First-principles data

PBE+U run on Mn4SiO7 (space group P63) finished: net magnetic moment per f.u. = 0.00 μB
DFT (LDA) run on Fe2Pt (space group C2/m) finished: magnetic moment = 5.69 μB per formula unit
DFT-r2SCAN run on LaAuO2 (space group R-3m) finished: magnetic moment = 0.00 μB/formula unit
DFT-r2SCAN run on CsCu5S3 (space group Pmma) finished: magnetic moment per formula unit = 0.00 μB